PET-OMat-S (machine-learned potential) run on IrPt in #166 finished: unit cell volume (hexagonal axes) = 90.14 Å³, number of atoms in the cell = 6
r²SCAN run on NaScTe2 in #164 finished: unit cell volume (Z = 4) = 448.6 Å³
r²SCAN run on TaCu3 in #221 finished: unit cell volume (4 atoms) = 53.94 Å³
r²SCAN run on Si3As4 in #215 finished: conventional cell volume (7 atoms) = 151.2 Å³, volume per atom = 21.60 Å³
r2SCAN+rVV10 run on IrI2Br2 in #71 finished: cell volume V = 327.0 Å³, number of formula units Z = 2
r2SCAN+rVV10 run on AgSrScSe3 in #63 finished: unit-cell volume = 568.8 Å³, number of atoms in the cell = 24
HSE run on Ta4MgC2As in #187 finished: unit cell volume (8 atoms) = 119.2 Å³
r²SCAN run on Ca2AuSb in #225 finished: unit cell volume (Z = 4) = 420.2 Å³
r²SCAN run on Lu4Nb3O12(AsO4) in P1 finished: volume of the conventional unit cell (24 atoms) = 281.5 Å³
GGA-PBEsol run on GaS in #225 finished: unit cell volume (8 atoms) = 139.5 Å³
r2SCAN+rVV10 run on Fe2Co3Pd in #99 finished: cell volume (6 atoms) = 71.59 Å³
r²SCAN run on YRh5 in P6/mmm finished: unit-cell volume (Z = 1) = 99.78 Å³, volume per atom = 16.63 Å³
r²SCAN run on Y5PdTe4 in #63 finished: volume of the conventional unit cell (40 atoms) = 1119 Å³
r2SCAN+rVV10 run on NiHf2Te2 in #194 finished: unit cell volume (Z = 2) = 243.9 Å³
MACE-MPA-0 (machine-learned potential) run on In2Al3As4Sb in #8 finished: volume of the unit cell = 534.6 Å³, number of formula units Z = 2, volume per atom = 26.73 Å³
r²SCAN run on Ca3MgGe6 in Pm finished: cell volume V = 265.2 Å³, number of formula units Z = 1
r²SCAN run on Sc6AsSe5 in #12 finished: unit-cell volume = 491.5 Å³, number of atoms in the cell = 24, volume per atom = 20.48 Å³
r2SCAN+SOC run on YSc4 in #139 finished: unit-cell volume (10 atoms) = 266.0 Å³
r2SCANh run on CdBe7Ge8N16 in #1 finished: volume of the conventional unit cell (Z = 1) = 307.5 Å³
PET-MAD-S 1.6 (machine-learned potential) run on BeGeAsP in #24 finished: volume of the conventional unit cell (Z = 4) = 299.4 Å³, volume per atom = 18.71 Å³
GGA-PBE run on AlBN2 in #156 finished: cell volume (4 atoms) = 33.41 Å³
GGA-PBEsol run on MnGaGe in #129 finished: unit cell volume (Z = 2) = 86.53 Å³
PET-OMat-S (machine-learned potential) run on Ga3Al2P5 in #44 finished: cell volume = 417.4 Å³, number of formula units Z = 2
r²SCAN run on CaLaRhPd in #38 finished: volume of the unit cell (8 atoms) = 187.4 Å³